Computed values

PET-OMAD-S (machine-learned potential) predicts that KSnP (space group P63mc) has an entropy at 298.15 K of 114.27 J/(mol K).
GGA-PBEsol gives InBNP (space group R3m) an entropy at 298.15 K of 67.00 J/(mol K).
PET-OMAD-S (machine-learned potential) predicts that sudburyite (palladium antimonide) (PdSb) (space group P63/mmc) has an entropy at 298.15 K of 84.32 J/(mol K).
PET-OMAD-S (machine-learned potential) gives MgCdSe2 (space group P3m1) an entropy at 298.15 K of 156.96 J/(mol K).
GGA-PBEsol predicts that RbLuS2 (space group R-3m) has an entropy at 298.15 K of 143.20 J/(mol K).
PET-OMAD-S (machine-learned potential) predicts that RuCoSi2 (space group P4/mmm) has an entropy at 298.15 K of 103.64 J/(mol K).
GGA-PBEsol predicts that aluminum nitride (AlN) (at p = 10 GPa) has an entropy at 298.15 K of 19.944 J/(mol K). When AlN (P63mc) at ambient pressure is measured, the standard entropy is 20.8 J/(mol K) (298 K).
GGA-PBEsol predicts that BaAuSb (space group P63/mmc) has an entropy at 298.15 K of 148.35 J/(mol K).
GGA-PBEsol gives wurtzite InN (space group P63mc) (at 3 GPa) an entropy at 298.15 K of 45.40 J/(mol K). When InN (hexagonal, P63mc) at ambient pressure is measured, the standard entropy is 43.5 J/(mol K) (298 K).
PET-OMAD-S (machine-learned potential) predicts that O3-NaScO2 has an entropy at 298.15 K of 74.00 J/(mol K).
GGA-PBEsol gives InGa2N3 (space group P3m1) an entropy at 298.15 K of 113.58 J/(mol K).
PET-OMAD-S (machine-learned potential) gives layered LiRhO2 an entropy at 298.15 K of 69.92 J/(mol K).